With hybrid DFT (HSE06), we obtain for Fe3CoPtNi7 (No. 47) a conventional cell volume (12 atoms) of 140.8 Å³.
Calculations on Cd3Te2S (No. 9) with DFT (r2SCAN) yield a conventional cell volume (Z = 4) of 758.4 Å³.
Calculations on Hf2Ag (No. 139) with LAK yield a conventional cell volume (Z = 2) of 129.0 Å³.
With MACE-MPA-0 (machine-learned potential), we obtain for ZrAgGe (No. 129) a conventional cell volume (Z = 2) of 111.9 Å³.
With PET-OMAD-S (machine-learned potential), we obtain for In2PAs (No. 6) a conventional cell volume of 107.1 Å³ and a number of formula units Z of 1.
Calculations on Ca2Ni3Zn14 (R-3m) with DFT (r2SCAN) yield a conventional cell volume (hexagonal axes) of 849.9 Å³ and a number of atoms in the cell of 57.
With DFT-PBE, we obtain for fcc copper a conventional cell volume of 48.00 Å³ and a number of atoms in the cell of 4.
With vdW-DF, we obtain for Al2In2PAsSb2 (No. 38) a conventional cell volume of 486.3 Å³ and a number of formula units Z of 2.
Calculations on CsLuS2 (No. 194) with WC yield a conventional cell volume of 214.1 Å³, a number of atoms in the cell of 8 and a volume per atom of 26.76 Å³.
With DFT-PBEsol, we obtain for CaPb2 (No. 166) a conventional cell volume (hexagonal axes, 9 atoms) of 295.8 Å³ and a volume per atom of 32.87 Å³.
Calculations on InAlS2 (No. 15) with DFT-PBE yield a conventional cell volume of 421.1 Å³ and a number of formula units Z of 4.
Calculations on Hf2Zr3VN6 (No. 189) with TM yield a conventional cell volume of 136.2 Å³ and a number of formula units Z of 1.